DFT results

We ran r²SCAN+rVV10 shifted to the HSE06 gap on Cs2PoS2 in No. 36 and found that its theoretical energy difference ΔE (absorption onset minus band gap) is 0.08 eV, its photon energy hν at the 10 per micron onset of direct absorption is 2.04 eV, its coefficient of direct absorption for 589 nm light is 9.3 per μm and its ideal solar cell efficiency for a 0.5 μm thick absorber with direct absorption only is 26.2 %.

We ran r2SCAN meta-GGA on AgGa3As2Se2 in P-4m2 and found that its mean atomic volume is 23.9 Å³/atom.

We ran r²SCAN+rVV10 on the Ta-ended ε-TaN-type tantalum nitride (0001)–CuZn(110) interface and found that its ideal work of separation (W_sep) is 4.98 J/m², its metal–substrate work of adhesion Wa (not exceeding 2σ_metal) is 3.23 J/m², its angle of contact is 0 ° and its interfacial separation is 2.01 Å.

When MgPd4GaAl2 in R-3m is calculated with r2SCAN meta-GGA, the average Bader volume per Mg atom is 5.1 Å³, the average Bader volume per Pd atom is 21.0 Å³, the average Bader volume per Ga atom is 12.1 Å³ and the average Bader volume per Al atom is 7.7 Å³.

Experiment gives TaYBa2O6 (Fm-3m) a static permittivity of 37.3 (ceramic, microwave frequency). We ran r2SCAN meta-GGA on TaYBa2O6 in No. 87 and found that its static εr is 35.5.

We ran r²SCAN+rVV10 on KSbI4 in No. 12 and found that its E_above_hull is 47 meV per atom, its crystal binding energy relative to isolated atoms is 2.36 eV per atom, its mass density is 4.35 g/cm³ and its ΔEf with SOC is -0.758 eV per atom.

When K2CePuO6 in Fm-3m is calculated with r²SCAN shifted to the HSE06 gap, the coefficient of direct absorption for 589 nm light is 0.00 per μm.

When Pd4Sr2GeSb3 in No. 115 is calculated with r2SCAN meta-GGA, the mean net atomic charge of Sr from Bader analysis is 1.43 e, the mean net atomic charge of Pd from Bader analysis is -0.66 e, the mean net atomic charge of Ge from Bader analysis is -0.02 e and the mean net atomic charge of Sb from Bader analysis is -0.07 e.

We ran r2SCAN meta-GGA on Sn6InLa3 in No. 65 and found that its n(La 5d) per atom summed over filled states is 2.3, its lanthanum 5d band centre (filled states only, Fermi level at zero) is -2.29 eV, its n(La 4f) per atom summed over filled states is 0.2, its lanthanum 4f band centre (filled states only, Fermi level at zero) is -1.20 eV, its n(In 5s) per atom summed over filled states is 1.2 and its indium 5s band centre (filled states only, Fermi level at zero) is -5.12 eV.

When Sn on the Zr site in Zr2HfScN in No. 10 (1 in 12) is calculated with r²SCAN+SOC, the density of states within about 0.4 eV of the Fermi energy is 0.828 states/eV per atom.

We ran r2SCAN meta-GGA on Sn6Ni6Sc in No. 191 and found that its mean net atomic charge of Sc from Bader analysis is 1.46 e, its mean net atomic charge of Ni from Bader analysis is -0.32 e and its mean net atomic charge of Sn from Bader analysis is 0.07 e.

We ran r²SCAN shifted to the HSE06 gap on La2BiInO7 in Imma and found that its RI at 589 nm (along a) is 2.27, its n (E ∥ b, λ = 589 nm) is 2.19 and its refractive index n in the crystallographic c direction at λ = 589 nm is 2.20.

When Ga2SrBa2O6 in No. 139 is calculated with r2SCAN meta-GGA, the E_above_hull is 47 meV per atom, the crystal binding energy relative to isolated atoms is 5.19 eV per atom and the mass density is 6.14 g/cm³.

We ran HSE06 hybrid DFT on Ga2S2Te in No. 109 (remark: doubtful: the cell may not be fully relaxed) and found that its average nearest-neighbour interatomic distance is 2.349 Å, its shortest Ga–X distance (X in the first shell) is 2.297 Å and its maximum distance from Ga to its first-shell neighbors is 2.559 Å.

We ran r²SCAN+rVV10 on AuK3I in No. 11 and found that its R(450 nm) is 13 %, its R(550 nm) is 23 %, its R(633 nm) is 18 % and its R(650 nm) is 17 %.

When a Te monovacancy in ZnCuAgSiTe4 in No. 82 (in the growth that favours it most) is calculated with r²SCAN+rVV10 with HSE06 band edges, the formation energy with the Fermi level at midgap is 2.22 eV.